First-principles data

r2SCAN predicts that orthorhombic Zr2GaGe3 [Amm2] has a phonon energy below which half of the resistivity at 77 K lies of 18 meV.